Calculated properties

Crystal	Symmetry	System	Functional	Remark	Barrier to splitting gaseous H2S in r2SCAN [eV]
BiPd2Ca5	I4/mcm	(0 0 1) slab	DFT-r2SCAN	on the Bi side of (001), with the saddle 0.48 eV below the gas	0.00
LaPd2Ga2	P4/nmm	(112) surface	DFT-r2SCAN	on (112), with the saddle 0.61 eV below the gas	0.00
HgGa4Sb4Te	R3m	(11-20) surface	DFT-r2SCAN	on (11−20), with the saddle 0.27 eV below the gas	0.00